At the PBE0 level, the F_O–C_Al center in α-Al₂O₃ (remark: C_Al–F_O can rearrange into a lower defect) shows a complex binding energy ((C_Al-F_O)••• formed from C_Al•• + F_O•, positive if bound) of 0.19 eV, a complex binding energy ((C_Al-F_O)•• formed from C_Al• + F_O•, positive if bound) of 0.55 eV, a complex binding energy ((C_Al-F_O)• formed from C_Al× + F_O•, positive if bound) of 0.92 eV and a complex binding energy ((C_Al-F_O)× formed from C_Al′ + F_O•, positive if bound) of 1.23 eV.
According to HSE, the Oᵢ–S_O center in monoclinic Ga₂O₃ (remark: S_O–O_i(+4) can rearrange into a lower defect; S_O–O_i(+4) may not be converged; the host may rearrange around S_O–O_i(+4); S_O(+4) may not be converged; the host may rearrange around S_O(+4)) has a complex binding energy ((S_O-Oᵢ)•••• formed from S_O•••• + Oᵢ×, positive if bound) of 1.08 eV.
According to HSE, Al on Zn's site next to Cu on Zn's site in wurtzite ZnO (P63mc) has a complex binding energy (Fermi level at the valence band maximum, positive if bound) of -0.10 eV, a complex binding energy (Fermi level in the middle of the gap, positive if bound) of 0.10 eV, a complex binding energy (Fermi level at the conduction band minimum, positive if bound) of 0.34 eV and a complex binding energy (neutral pair from neutral constituents, positive if bound) of 0.34 eV.
At the HSE level, F on O's site next to Mg on Hf's site in HfZrO4 (Pc) (an ordered alloy) (remark: the host may rearrange around Mg_Hf(0)) shows a complex binding energy (neutral pair from neutral constituents, positive if bound) of 4.82 eV.
At the HSE level, Mg on Ti's site next to interstitial H in anatase TiO2 (I41/amd) (remark: the host may rearrange around Mg_Ti–H_i(+1)) shows a complex binding energy ((Mg_Ti-Hᵢ)• formed from Mg_Ti× + Hᵢ•, positive if bound) of 0.21 eV.
At the HSE level, the Ta_Hf–La_Hf center in polar orthorhombic HfO₂ (Pca2₁) (remark: the host may rearrange around La_Hf–Ta_Hf(+2); the host may rearrange around La_Hf(+1)) shows a complex binding energy ((La_Hf-Ta_Hf)•• formed from La_Hf• + Ta_Hf•, positive if bound) of 0.03 eV.
According to PBE0, the C_O–C_O center in alpha-quartz SiO₂ (remark: the host may rearrange around C_O–C_O(+2)) has a complex binding energy ((C_O-C_O)•• formed from C_O× + C_O••, positive if bound) of 4.91 eV.
At the HSE level, the V_Ge–B_Ge center in zinc-blende SiGe (chemically ordered alloy) (remark: B_Ge–v_Ge(-2) can rearrange into a lower defect; v_Ge(-1) can rearrange into a lower defect) shows a complex binding energy ((B_Ge-V_Ge)′′ formed from B_Ge′ + V_Ge′, positive if bound) of -0.11 eV.
According to HSE, the V_In–Al_Zn center in InGaZnO₄ (P2/m) (chemically ordered alloy) (remark: Al_Zn–v_In(+1) can rearrange into a lower defect; the host may rearrange around Al_Zn–v_In(+1); Al_Zn–v_In can rearrange into a lower defect; the host may rearrange around v_In(0)) has a complex binding energy (Fermi level at the valence band maximum, positive if bound) of 0.22 eV.
At the r²SCAN level, N on O's site next to Sr on La's site in hexagonal La2O3 (P-3m1) (remark: the host may rearrange around N_O–Sr_La(+2); the host may rearrange around N_O(+3); N_O(+3) may not be converged) shows a complex binding energy ((N_O-Sr_La)•• formed from N_O••• + Sr_La′, positive if bound) of 0.83 eV.
According to PBE0, the Ge_Y–Ge_Y center in bixbyite Y₂O₃ (remark: some electrons of Ge_Y–Ge_Y(-4) may be the host's own; the host may rearrange around Ge_Y–Ge_Y(-4); some electrons of Ge_Y(-2) may be the host's own) has a complex binding energy ((Ge_Y-Ge_Y)′′′′ formed from Ge_Y′′ + Ge_Y′′, positive if bound) of -0.01 eV.
According to r²SCAN, Ca on Al's site next to Mg on Al's site in wurtzite AlN (P63mc) has a complex binding energy ((Ca_Al-Mg_Al)• formed from Ca_Al• + Mg_Al×, positive if bound) of 0.32 eV, a complex binding energy ((Ca_Al-Mg_Al)× formed from Ca_Al× + Mg_Al×, positive if bound) of 0.45 eV, a complex binding energy ((Ca_Al-Mg_Al)′ formed from Ca_Al× + Mg_Al′, positive if bound) of 0.26 eV and a complex binding energy ((Ca_Al-Mg_Al)′′ formed from Ca_Al′ + Mg_Al′, positive if bound) of -0.60 eV.
According to HSE, the S_N–Be_B center in cubic BN has a complex binding energy (Fermi level at the valence band maximum, positive if bound) of 0.78 eV, a complex binding energy (Fermi level in the middle of the gap, positive if bound) of 0.78 eV, a complex binding energy (Fermi level at the conduction band minimum, positive if bound) of 0.78 eV and a complex binding energy (neutral pair from neutral constituents, positive if bound) of 6.58 eV.
At the HSE level, the V_P–S_P center in 3C-GaP (remark: S_P–v_P can rearrange into a lower defect; v_P can rearrange into a lower defect) shows a complex binding energy (Fermi level at the valence band maximum, positive if bound) of -0.47 eV.
At the HSE level, the V_O–Si_Zr center in monoclinic ZrO₂ (P2₁/c) shows a complex binding energy ((Si_Zr-V_O)•• formed from Si_Zr× + V_O••, positive if bound) of 1.11 eV, a complex binding energy ((Si_Zr-V_O)× formed from Si_Zr× + V_O×, positive if bound) of 0.73 eV and a complex binding energy ((Si_Zr-V_O)′ formed from Si_Zr′ + V_O×, positive if bound) of 0.94 eV.
According to r²SCAN, the Si_Hf–Al_Si center in hafnon (HfSiO₄) (remark: Al_Si–Si_Hf can rearrange into a lower defect; the host may rearrange around Al_Si–Si_Hf(+2); the host may rearrange around Si_Hf(+2)) has a complex binding energy ((Al_Si-Si_Hf)•• formed from Al_Si× + Si_Hf••, positive if bound) of 0.72 eV.
According to HSE, the Ge_In–C_O center in bixbyite In₂O₃ (Ia3̄) (remark: the host may rearrange around C_O–Ge_In(+5); C_O–Ge_In(+5) may not be converged; C_O(+6) may not be converged) has a complex binding energy (Fermi level in the middle of the gap, positive if bound) of -0.45 eV.
At the HSE level, the V_Ga–Mg_Ga center in wurtzite GaN (remark: Mg_Ga–v_Ga(-4) may not be converged; Mg_Ga–v_Ga can rearrange into a lower defect) shows a complex binding energy ((Mg_Ga-V_Ga)′′′′ formed from Mg_Ga′ + V_Ga′′′, positive if bound) of -1.44 eV.
According to r²SCAN, the V_In–Cd_In center in zinc-blende InP (remark: Cd_In–v_In can rearrange into a lower defect; v_In can rearrange into a lower defect) has a complex binding energy ((Cd_In-V_In)′′′ formed from Cd_In′ + V_In′′, positive if bound) of -0.33 eV.
At the HSE level, Si on Ga's site next to Si on Ga's site in CuAu-I ordered InGaAs2 (P-4m2) (an ordered alloy) (remark: Si_Ga–Si_Ga(+2) can rearrange into a lower defect) shows a complex binding energy (Fermi level at the valence band maximum, positive if bound) of -0.30 eV, a complex binding energy (Fermi level in the middle of the gap, positive if bound) of -0.30 eV, a complex binding energy (Fermi level at the conduction band minimum, positive if bound) of -0.30 eV and a complex binding energy (neutral pair from neutral constituents, positive if bound) of -0.30 eV.
According to HSE, Si on C's site next to Sn on C's site in C (Fd-3m) (remark: Si_C–Sn_C(-2) may not be converged) has a complex binding energy ((Si_C-Sn_C)′′ formed from Si_C× + Sn_C× + 2 e⁻, positive if bound) of -1.96 eV.
According to HSE, P on C's site next to interstitial C in 4H-SiC (P63mc) (remark: P_C–C_i(+3) has rearranged away from the named sites) has a complex binding energy (Fermi level at the valence band maximum, positive if bound) of -0.78 eV.
At the HSE level, the B_Mg–Al_Mg center in rock-salt MgO (remark: Al_Mg–B_Mg can rearrange into a lower defect) shows a complex binding energy ((Al_Mg-B_Mg)•• formed from Al_Mg• + B_Mg•, positive if bound) of -0.01 eV and a complex binding energy ((Al_Mg-B_Mg)• formed from Al_Mg• + B_Mg×, positive if bound) of 0.24 eV.
At the r²SCAN level, the Siᵢ–P_Si center in diamond cubic Si (remark: P_Si–Si_i(0) has rearranged away from the named sites) shows a complex binding energy ((P_Si-Siᵢ)× formed from P_Si• + Siᵢ′, positive if bound) of 1.24 eV.
According to PBE0, the V_Ge–Hf_Ge center in alpha-quartz GeO₂ (P3₁21) (remark: v_Ge can rearrange into a lower defect) has a complex binding energy ((Hf_Ge-V_Ge)× formed from Hf_Ge× + V_Ge×, positive if bound) of 2.02 eV and a complex binding energy ((Hf_Ge-V_Ge)′ formed from Hf_Ge× + V_Ge′, positive if bound) of 2.73 eV.
According to r²SCAN, Al on Ge's site next to N on Ge's site in diamond-cubic Ge (Fd-3m) has a complex binding energy ((Al_Ge-N_Ge)× formed from Al_Ge′ + N_Ge•, positive if bound) of 1.25 eV and a complex binding energy ((Al_Ge-N_Ge)′′ formed from Al_Ge′ + N_Ge′, positive if bound) of 0.91 eV.
At the HSE level, the Hᵢ–Nb_W center in 2H-WSe₂ shows a complex binding energy (Fermi level at the valence band maximum, positive if bound) of 0.67 eV, a complex binding energy (Fermi level in the middle of the gap, positive if bound) of 0.67 eV, a complex binding energy (Fermi level at the conduction band minimum, positive if bound) of 0.39 eV and a complex binding energy (neutral pair from neutral constituents, positive if bound) of 1.84 eV.
At the PBE0 level, the V_Be–V_Be center in bromellite (BeO) (remark: v_Be–v_Be can rearrange into a lower defect) shows a complex binding energy ((V_Be-V_Be)× formed from V_Be× + V_Be×, positive if bound) of 0.78 eV, a complex binding energy ((V_Be-V_Be)′ formed from V_Be′ + V_Be×, positive if bound) of 0.73 eV and a complex binding energy ((V_Be-V_Be)′′ formed from V_Be′ + V_Be′, positive if bound) of 0.09 eV.
At the r²SCAN level, the Si_Ga–Cu_Ga center in zinc-blende GaAs (F4̄3m) shows a complex binding energy ((Cu_Ga-Si_Ga)× formed from Cu_Ga′ + Si_Ga•, positive if bound) of 0.39 eV and a complex binding energy ((Cu_Ga-Si_Ga)′ formed from Cu_Ga′′ + Si_Ga•, positive if bound) of 0.59 eV.
According to r²SCAN, Y on Ca's site next to Y on Ca's site in CaF2 (Fm-3m) (remark: the host may rearrange around Y_Ca–Y_Ca(-2); the host may rearrange around Y_Ca(-1)) has a complex binding energy ((Y_Ca-Y_Ca)′′ formed from Y_Ca′ + Y_Ca′, positive if bound) of 0.52 eV.
According to r²SCAN, Na on Sn's site next to Na on Sn's site in α-SnO (P4/nmm) has a complex binding energy ((Na_Sn-Na_Sn)′′ formed from Na_Sn′ + Na_Sn′, positive if bound) of -0.17 eV.